DFT results

| crystal | space group | case | theory | remark | result |
|---|---|---|---|---|---|
| Mo3FeB3 | Cmcm | - | DFT-r2SCAN | - | electrons per atom (filled shells, Mo 4d) 5.1; band centre from the Fermi level (filled shells, Mo 4d) -3.62 eV; electrons per atom (filled shells, Fe 3d) 6.7; band centre from the Fermi level (filled shells, Fe 3d) -2.84 eV; electrons per atom (filled shells, B 2p) 2.5; band centre from the Fermi level (filled shells, B 2p) -4.99 eV |
| Pd₃Cu₁₃ | Amm2 | - | DFT-r2SCAN | - | share of the positive part of the expansion at 300 K that modes with a negative Grüneisen parameter cancel, by r2SCAN 0.00 %; mean linear thermal expansion at 300 K in the full quasi-harmonic approximation by r2SCAN 15.7 10⁻⁶/K |
| Cr₃Rh₂Ir₃ | Immm | - | DFT-r2SCAN | - | volume 13.7 Å³ per atom |
| WC-type ZrSe | P-6m2 | - | DFT-r2SCAN | - | density 7.02 g/cm³; energy above competing phases -141 meV/atom; cohesive energy 5.66 eV/atom; states at Fermi level 0.08 per eV per atom |
| C₈H₁₁Cl₃CuN₄O₃ | P1̄ | - | r²SCAN+rVV10 | - | effective density of valence states at 300 K 5.4e+20 per cm³; distance to the next valence band of its spin 0.01 eV; distance to the valence top of the other spin 0.19 eV |
| Y₃GaC₃ | Pmma | - | DFT-r2SCAN | - | reflectance (450 nm) 42 %; reflectance (550 nm) 39 %; reflectance (633 nm) 38 %; reflectance (650 nm) 39 % |
| Mn5NiRh4 | P4/mmm | - | DFT-r2SCAN | - | wavelength (dip in reflectance) 460 nm; reflectance (dip in reflectance) 43 % |
| Zn6GaAl5 | Cmmm | - | DFT-r2SCAN | - | mean Bader basin volume (Zn) 16.2 Å³; mean Bader basin volume (Ga) 18.1 Å³; mean Bader basin volume (Al) 13.8 Å³ |
| Ba₂Eu₂Cu₂Ti₂O₁₁ | P4/mmm | - | DFT-HSE06 | - | calculated band gap 0.11 eV |
| AgRhF6 | P-1 | Rh 3d core level, reference: rhodium, in space group 225 | DFT-r2SCAN | - | initial state part of the shift 1.48 eV |
| TiCoGa2 | Cmcm | - | DFT (LDA) | doubtful: it includes the strain energy of another functional's geometry | energy of formation -0.49 eV per atom |
| Hf7Ru | I4/mmm | - | DFT-PBEsol | - | reflectance at 589 nm 59.69 %; refractive index at 589 nm 2.784; extinction coefficient at 589 nm 3.648; refractive index at 193 nm 1.348; extinction coefficient at 193 nm 2.294 |
| Nb2MoS2Se4 | P3m1 | +2.4% uniaxial strain along [11-20] | HSE06+D3(BJ) | - | calculated band gap 0.00 eV |
| V₄AlSiC₂ | P6̄m2 | - | DFT-r2SCAN | - | wavelength (dip in reflectance) 550 nm; reflectance (dip in reflectance) 43 % |
| Ca3Au3Zn2 | Cmcm | - | DFT-r2SCAN | - | interband ε2 (3 eV) 4.9; interband ε2 (5 eV) 5.0 |
| Hf₂TiSe₆ | R3̄ | +1.5% (0001) biaxial strain | r²SCAN+D3(BJ) | - | lowest optical phonon at the zone centre (negative if imaginary) 56.04 cm⁻¹ |
| Ba₂PI | P3̄m1 | - | vdW-DF-cx | - | calculated band gap 1.32 eV |
| GaAlSb₂ | I4̄2d | - | r²SCAN and r²SCAN+rVV10 | - | electronic permittivity 12.2; ionic permittivity 1.25; refractive index 3.49; birefringence 0.006; reflectance below the gap 0.308; electronic polarisability 21.7 Å³ per formula unit |
| La4Sb2O | I4/mmm | (001) surface | r²SCAN+rVV10 | - | surface energy 0.64 J/m² |
| CoNiPdPt | I4̄m2 | - | r²SCAN+SOC | - | orbital moments (spins along c, Co) 0.079 μB; orbital moments (spins along a, Co) 0.076 μB |
| Cs₂RhNp₂Se₆ | P1̄ | - | r²SCAN+rVV10 | - | site moments (Rh) 0.05 μB; site moments (Np) 3.39 μB |
| wolframite InNbO₄ | - | conduction-band electrons | HSE06+SOC | - | Seebeck coefficient at 300 K (doping 1e+18 per cm³) -620 μV/K; Seebeck coefficient at 300 K (doping 1e+19 per cm³) -424 μV/K; Seebeck coefficient at 300 K (doping 1e+20 per cm³) -240 μV/K; Seebeck coefficient at 300 K (doping 1e+21 per cm³) -103 μV/K |
| Sc₄AuZn₃ | P4/mmm | - | DFT-r2SCAN | - | volume 18.7 Å³ per atom |
| Mg₃ZnSi₂O₈ | R3̄m | lattice parameters set to Mg₃ZnGe₂O₈ values | DFT-PBEsol | - | calculated smallest direct gap 3.143 eV |